Computed values

| crystal | space group | theory | result |
|---|---|---|---|
| spinel tin nitride | Fd-3m | r2SCAN+rVV10 | cell volume (56 atoms) 733.0 Å³ |
| ZnAl$_2$SiO$_6$ | P-3m1 | PBE+D3(BJ) | cell volume (10 atoms) 103.0 Å³ |
| MnCo | P-6m2 | MEAM (force field) | cell volume 22.97 Å³; number of atoms in the cell 2; volume per atom 11.49 Å³ |
| NbSi$_5$C$_6$ | P3m1 | HSE06 hybrid DFT | cell volume (Z = 1) 130.9 Å³; volume per atom 10.91 Å³ |